ZnCdNi4O8 (I-4m2)
functional: DFT (PBE)
volume of the conventional unit cell: 300.5 Å³
number of atoms in the cell: 28

cubic PbPd4Mg3 (#229)
functional: DFT (r2SCAN)
volume of the conventional unit cell (16 atoms): 268.3 Å³

orthorhombic GeC (germanium carbide) (#36)
functional: DFT (PBEsol)
volume of the conventional unit cell: 285.1 Å³
number of atoms in the cell: 24
volume per atom: 11.88 Å³

tetragonal BiInNiPd (#99)
functional: DFT (r2SCAN)
volume of the conventional unit cell (Z = 1): 76.99 Å³